With r2SCAN+U, we obtain for ErCuTe2O6Cl (P21/c, monoclinic) an Er 5d orbital occupancy per atom of 1.1, a DOS-weighted average of E − E_VBM over occupied Er 5d states of -3.45 eV, a Cu 3d orbital occupancy per atom of 9.2, a DOS-weighted average of E − E_VBM over occupied Cu 3d states of -3.31 eV, a Te 5s orbital occupancy per atom of 1.4 and a DOS-weighted average of E − E_VBM over occupied Te 5s states of -8.26 eV.
With DFT-r2SCAN, we obtain for Au4Pd5Ti (C2/m, monoclinic) a Ti 3d orbital occupancy per atom of 2.7, an occupied Ti 3d band center relative to the Fermi level of -2.70 eV, a Pd 4d orbital occupancy per atom of 9.4, an occupied Pd 4d band center relative to the Fermi level of -2.60 eV, an Au 5d orbital occupancy per atom of 9.7 and an occupied Au 5d band center relative to the Fermi level of -4.62 eV.
With DFT-r2SCAN, we obtain for Bi2Ir2Y7 (Imm2, orthorhombic) an Y 4d orbital occupancy per atom of 2.0, an occupied Y 4d band center relative to the Fermi level of -1.87 eV, an Ir 5d orbital occupancy per atom of 8.1, an occupied Ir 5d band center relative to the Fermi level of -2.49 eV, a Bi 6s orbital occupancy per atom of 1.6 and an occupied Bi 6s band center relative to the Fermi level of -10.95 eV.
With r2SCAN+rVV10, we obtain for Tl2MnSiS4 (C2/c) a Tl 6s orbital occupancy per atom of 1.9, a DOS-weighted average of E − E_VBM over occupied Tl 6s states of -4.31 eV, a Tl 6p orbital occupancy per atom of 0.9, a Mn 3d orbital occupancy per atom of 5.3, a DOS-weighted average of E − E_VBM over occupied Mn 3d states of -2.47 eV and a Si 3p orbital occupancy per atom of 2.2.
With DFT-r2SCAN, we obtain for AlAg4Mg (Amm2, orthorhombic) an Ag 4d orbital occupancy per atom of 9.8, an occupied Ag 4d band center relative to the Fermi level of -5.34 eV, an Al 3p orbital occupancy per atom of 2.8 and an occupied Al 3p band center relative to the Fermi level of -3.41 eV.
Calculations on NpRb2CsCl6 (P21/c, monoclinic) with r2SCAN+U yield a Cs 5p orbital occupancy per atom of 6.0, a DOS-weighted average of E − E_VBM over occupied Cs 5p states of -8.17 eV, a Rb 4p orbital occupancy per atom of 6.0, a DOS-weighted average of E − E_VBM over occupied Rb 4p states of -10.77 eV, a Np 6d orbital occupancy per atom of 1.7 and a Np 5f orbital occupancy per atom of 4.2.
With DFT-r2SCAN, we obtain for Rh (P63/mmc, hexagonal) a Rh 4d orbital occupancy per atom of 8.1 and an occupied Rh 4d band center relative to the Fermi level of -3.17 eV.
Calculations on Sc4NBrCl4 (C2/m, monoclinic) with DFT-r2SCAN yield a Sc 3d orbital occupancy per atom of 1.8, an occupied Sc 3d band center relative to the Fermi level of -3.02 eV, a N 2p orbital occupancy per atom of 4.2, an occupied N 2p band center relative to the Fermi level of -4.88 eV, a Br 4p orbital occupancy per atom of 5.5 and an occupied Br 4p band center relative to the Fermi level of -5.34 eV.
Calculations on InScCsTe3 (P21/m, monoclinic) with r2SCAN+rVV10 yield a Cs 5p orbital occupancy per atom of 6.0, an occupied Cs 5p band center relative to the Fermi level of -8.90 eV, a Sc 3d orbital occupancy per atom of 1.7, an occupied Sc 3d band center relative to the Fermi level of -1.98 eV, an In 5s orbital occupancy per atom of 1.2 and an occupied In 5s band center relative to the Fermi level of -4.99 eV.
With r2SCAN+rVV10, we obtain for UC10O2N2H10Cl4 (P-1, triclinic) a N 2p orbital occupancy per atom of 3.4, a DOS-weighted average of E − E_VBM over occupied N 2p states of -6.71 eV, a H 1s orbital occupancy per atom of 0.6, a DOS-weighted average of E − E_VBM over occupied H 1s states of -6.11 eV, a U 6d orbital occupancy per atom of 1.8 and a DOS-weighted average of E − E_VBM over occupied U 6d states of -2.56 eV.
Calculations on C20H26MnN4O12S2 (P-1, triclinic) with r2SCAN+rVV10 yield a C 2p orbital occupancy per atom of 2.6, a DOS-weighted average of E − E_VBM over occupied C 2p states of -6.12 eV, an O 2p orbital occupancy per atom of 5.0, a DOS-weighted average of E − E_VBM over occupied O 2p states of -4.67 eV, a S 3p orbital occupancy per atom of 1.2 and a DOS-weighted average of E − E_VBM over occupied S 3p states of -7.59 eV.
With DFT-r2SCAN, we obtain for Ir2Li3H9 (P63/mmc, hexagonal) an Ir 5d orbital occupancy per atom of 8.1, a DOS-weighted average of E − E_VBM over occupied Ir 5d states of -2.02 eV, a H 1s orbital occupancy per atom of 1.2 and a DOS-weighted average of E − E_VBM over occupied H 1s states of -3.56 eV.
Calculations on ZnPtLa2 (P21/m, monoclinic) with DFT-r2SCAN yield a Zn 3d orbital occupancy per atom of 9.9 and an occupied Zn 3d band center relative to the Fermi level of -7.42 eV.
Calculations on Tc2PbO6 (R-3m, rhombohedral) with DFT-r2SCAN yield an O 2p orbital occupancy per atom of 4.8 and an occupied O 2p band center relative to the Fermi level of -4.50 eV.
Calculations on Hf3TiSb2As2 (P3m1) with DFT-r2SCAN yield a Sb 5p orbital occupancy per atom of 3.7, an occupied Sb 5p band center relative to the Fermi level of -3.27 eV, an As 4s orbital occupancy per atom of 1.5, an occupied As 4s band center relative to the Fermi level of -12.31 eV, an As 4p orbital occupancy per atom of 3.8 and an occupied As 4p band center relative to the Fermi level of -4.34 eV.
With DFT-r2SCAN, we obtain for La3AuIn3Ge2 (P-62m) a Ge 4p orbital occupancy per atom of 2.8 and an occupied Ge 4p band center relative to the Fermi level of -2.44 eV.